Simulation summary

CdC2H3PO3·H2O (Pmn21)
functional: r2SCAN+rVV10
theoretical E_g of the non-polar reference phase: 1.81 eV

brownmillerite GaMnO5Sr2
functional: r2SCAN+U
theoretical E_g of the non-polar reference phase: 1.60 eV

Ca2MoO5 (C2, No. 5)
functional: r²SCAN
theoretical E_g of the non-polar reference phase: 1.96 eV

SnB2O3F2 (P31m)
functional: r²SCAN
theoretical E_g of the non-polar reference phase: 4.07 eV

GdO6Y3 (C2, No. 5)
functional: r²SCAN
theoretical E_g of the non-polar reference phase: 3.34 eV

Ca2O7Ta2 (P21, No. 4)
functional: r²SCAN
theoretical E_g of the non-polar reference phase: 3.80 eV